Crystal & Space group & Case & Method & Remark & Result \\
\hline
AgCd2AlTe4 & I-42m & Cr on Al's site & r²SCAN+rVV10 with HSE06 band edges & - & (+1/0) donor level above the valence band 0.35 eV; (+1/0) donor level below the conduction band 1.48 eV; (0/-1) acceptor level above the valence band 1.05 eV; (0/-1) acceptor level below the conduction band 0.78 eV \\
Sr2CaBN3 & P4/mmm & point defect C_N, site 2h at 0.5 0.5 0.34 & HSE06 & - & (0/-1) acceptor level above the valence band 0.00 eV; (0/-1) acceptor level below the conduction band 1.70 eV \\
Cu2HgSiSe3S & Cm & point defect N_Se, site 4b at 0.13 0.22 0.75 & r²SCAN with HSE06 band edges & - & (0/-1) acceptor level above the valence band 0.05 eV; (0/-1) acceptor level below the conduction band 1.03 eV \\
α-PbO2-type GeO2 & - & point defect F_O & DD-RSH-CAM & - & (+1/0) donor level above the valence band 5.23 eV; (+1/0) donor level below the conduction band 0.02 eV \\
non-crystalline La2Si2O7 & - & point defect Cl_i, mean over sites & r2SCAN & the same calculation in HSE06 failed its lab check; a learned potential made the glass & (+1/0) donor level above the valence band 0.87 eV; (0/-1) acceptor level above the valence band 0.36 eV; (+1/-1) transition level above the valence band 0.61 eV \\
α-quartz-type GaAsO4 & - & point defect Ga_i & HSE06 & further charges may be stable & (+3/+1) transition level above the valence band 3.11 eV; (+3/+1) transition level below the conduction band 2.29 eV; (+1/0) donor level above the valence band 5.25 eV; (+1/0) donor level below the conduction band 0.16 eV \\
low quartz (SiO2) & - & As_Si–As_Si pair & HSE06 & the host may rearrange around As_Si–As_Si(0); the host may rearrange around As_Si–As_Si(-2) & (0/-2) transition level above the valence band 5.13 eV; (0/-2) transition level below the conduction band 2.66 eV \\
InSbSe & Pm & P on Se's site, site 1a at 0.6 0 0.86 & r²SCAN+rVV10 with HSE06 band edges & - & (0/-1) acceptor level above the valence band 0.12 eV; (0/-1) acceptor level below the conduction band 1.24 eV \\
Er2Ge2O7 & P41212 & interstitial O & HSE06 & further charges may be stable; 4f levels left out & (+2/+1) double donor level above the valence band 0.38 eV; (+2/+1) double donor level below the conduction band 5.40 eV; (+1/0) donor level above the valence band 0.89 eV; (+1/0) donor level below the conduction band 4.88 eV; (0/-2) transition level above the valence band 2.76 eV; (0/-2) transition level below the conduction band 3.01 eV \\
tetragonal beta-Bi2O3 & - & point defect Pb_Bi & r²SCAN with HSE06 band edges & - & (+1/-1) transition level above the valence band 1.11 eV; (+1/-1) transition level below the conduction band 1.57 eV \\
GaAl2N3 & Cm & point defect H_i & r²SCAN with HSE06 band edges & - & (+1/-1) transition level above the valence band 2.91 eV; (+1/-1) transition level below the conduction band 1.77 eV \\
zircon-type YVO4 & - & point defect Vac_O & HSE06 & further charges may be stable & (+2/+1) double donor level above the valence band 2.63 eV; (+2/+1) double donor level below the conduction band 1.94 eV; (+1/0) donor level above the valence band 3.63 eV; (+1/0) donor level below the conduction band 0.94 eV \\